At the GGA-PBEsol level, KSnH (Ama2) (-3% biaxial strain in the (001) plane, other dimensions held) shows a lowest Γ-point phonon frequency excluding acoustic modes (imaginary reported as negative) of 39.44 cm-1. According to GGA-PBEsol, lanthanum dititanate (C2/m) has a lowest Γ-point phonon frequency excluding acoustic modes (imaginary reported as negative) of 77.84 cm-1, a mean clamped-ion dielectric constant of 4.194 and an isotropically averaged refractive index n(λ → ∞) of 2.048. According to r²SCAN, Au3VSSe3 (R3m) (on the lattice of Ag3VSSe3) has a lowest Γ-point phonon frequency excluding acoustic modes (imaginary reported as negative) of 23.78 cm-1. According to SevenNet-0 (machine-learned potential), Sr3VPO8 (R3m) has a lowest Γ-point phonon frequency excluding acoustic modes (imaginary reported as negative) of -105.9 cm-1. According to GGA-PBEsol, indium tantalate (F-43m) has a lowest Γ-point phonon frequency excluding acoustic modes (imaginary reported as negative) of 19.90 cm-1. At the PET-OMat-S (machine-learned potential) level, CdMg7S5Se3 (P3m1) shows a lowest Γ-point phonon frequency excluding acoustic modes (imaginary reported as negative) of 24.45 cm-1. According to GGA-PBEsol, Cs2MgSnCl6 (Fm-3m) has a lowest Γ-point phonon frequency excluding acoustic modes (imaginary reported as negative) of 13.08 cm-1. According to GGA-PBEsol, CdSn3Se4 (P4/mmm) (+3% shear strain between [100] and [001]) has a lowest Γ-point phonon frequency excluding acoustic modes (imaginary reported as negative) of 21.42 cm-1. At the r²SCAN level, V2IrC (R3m) (+1% uniaxial strain along [11-20]) shows a lowest Γ-point phonon frequency excluding acoustic modes (imaginary reported as negative) of 115.4 cm-1. According to r²SCAN, Na3Sr3AsSb2 (P-62m) (at 4.5 GPa) has a lowest Γ-point phonon frequency excluding acoustic modes (imaginary reported as negative) of 97.18 cm-1, a mean clamped-ion dielectric constant of 7.698 and an isotropically averaged refractive index n(λ → ∞) of 2.775. According to MACE-MPA-0 (machine-learned potential), Sc2TaZn6 (P6/mmm) has a lowest Γ-point phonon frequency excluding acoustic modes (imaginary reported as negative) of 86.51 cm-1. According to HISS, In2SnSTe2 (P3m1) has a lowest Γ-point phonon frequency excluding acoustic modes (imaginary reported as negative) of 31.89 cm-1. According to MACE-MPA-0 (machine-learned potential), HfTiNS (P63mc) has a lowest Γ-point phonon frequency excluding acoustic modes (imaginary reported as negative) of 60.60 cm-1. According to GGA-PBEsol, InGa4Sb5 (R3m) (+2.4% biaxial strain in the (0001) plane, other dimensions held) has a lowest Γ-point phonon frequency excluding acoustic modes (imaginary reported as negative) of 29.19 cm-1. According to MACE-MPA-0 (machine-learned potential), VRuAgZn (F-43m) has a lowest Γ-point phonon frequency excluding acoustic modes (imaginary reported as negative) of 129.6 cm-1. According to BEEF-vdW, BiAlO2S (P4mm) has a lowest Γ-point phonon frequency excluding acoustic modes (imaginary reported as negative) of 122.5 cm-1. At the GGA-PBEsol level, TaW3Mo4 (Immm) shows a lowest Γ-point phonon frequency excluding acoustic modes (imaginary reported as negative) of 89.19 cm-1. At the MACE-MPA-0 (machine-learned potential) level, L21 MnPd2In (-1.5% biaxial strain in the (001) plane) shows a lowest Γ-point phonon frequency excluding acoustic modes (imaginary reported as negative) of 108.2 cm-1. According to GGA-PBEsol, NbTaCo (Imma) (on the lattice of NbTaV) has a lowest Γ-point phonon frequency excluding acoustic modes (imaginary reported as negative) of -48.27 cm-1. According to PET-OMAD-S (machine-learned potential), Hg3SeTe2 (I-4m2) (-0.75% uniaxial strain along [100]) has a lowest Γ-point phonon frequency excluding acoustic modes (imaginary reported as negative) of 13.13 cm-1. At the HSE level, MgY3N (Pm-3m) (-3% biaxial strain in the (001) plane) shows a lowest Γ-point phonon frequency excluding acoustic modes (imaginary reported as negative) of 113.8 cm-1. At the PET-OMat-S (machine-learned potential) level, In2BiS (R-3m) shows a lowest Γ-point phonon frequency excluding acoustic modes (imaginary reported as negative) of 53.81 cm-1. At the r²SCAN level, RbBe2F5 (C2) (+4.5% shear strain between [010] and [100]) shows a lowest Γ-point phonon frequency excluding acoustic modes (imaginary reported as negative) of 56.91 cm-1, a mean clamped-ion dielectric constant of 1.841 and an isotropically averaged refractive index n(λ → ∞) of 1.357. Measurements on unstrained RbBe2F5 (phase not stated) find a refractive index of 1.332 (mean index). According to r²SCAN, SrFe2C2 (I4/mmm) has a lowest Γ-point phonon frequency excluding acoustic modes (imaginary reported as negative) of 108.4 cm-1.